Computed values

orthorhombic Al1 N1 O1 Zn1 [Pmc21, no. 26]
functional: r2SCAN
low-frequency dielectric constant: 9.0